crystal & space group & case & functional & result \\
\hline
Pb2SnS3 & P-3m1 & - & PET-OMAD-S (machine-learned potential) & minimum optical phonon frequency ω$_{min}$ at the Γ point (imaginary modes negative) 44.84 cm⁻¹; linear CTE α$_{avg}$ (300 K) 28.82 ppm/°C; linear thermal expansion coefficient perpendicular to the c axis at 300 K 31.09 ppm/°C; linear expansion coefficient α$_{∥c}$ at 300 K 24.28 ppm/°C; Grüneisen γ(300 K) 2.838; C$_{P}$(T = 300 K) 156.12 J/(mol K) \\
NaLiN2O6 & P21/c & element: Li & a learned potential, harmonic, at constant volume, on a structure that the potential relaxed and DFT didn't & constant-volume heat capacity C$_{V}$ at 298 K (MLIP, harmonic approximation) 160 J/(mol K) \\
CdZnS2 & P-4m2 & - & PET-OMAD-S (machine-learned potential) & minimum optical phonon frequency ω$_{min}$ at the Γ point (imaginary modes negative) 47.07 cm⁻¹; linear CTE α$_{avg}$ (300 K) 5.555 ppm/°C; Grüneisen γ(300 K) 0.647; C$_{P}$(T = 300 K) 91.80 J/(mol K); third-law entropy at 298.15 K 131.72 J/(mol K) \\
trigonal SiSn & P3m1, No. 156 & - & PET-OMAD-S (machine-learned potential) & minimum optical phonon frequency ω$_{min}$ at the Γ point (imaginary modes negative) 41.63 cm⁻¹; linear CTE α$_{avg}$ (300 K) 4.213 ppm/°C; linear thermal expansion coefficient perpendicular to the c axis at 300 K 2.998 ppm/°C; linear expansion coefficient α$_{∥c}$ at 300 K 6.644 ppm/°C; Grüneisen γ(300 K) 0.523; C$_{P}$(T = 300 K) 44.98 J/(mol K) \\